DFT results

1. CsRhS2 (space group R3m): optB88-vdW volume of the unit cell (hexagonal axes) 274.5 Å³, number of atoms in the cell 12
2. niobium pentoxide (space group Pmmn, no. 59): PBE volume of the unit cell 200.2 Å³, number of atoms in the cell 14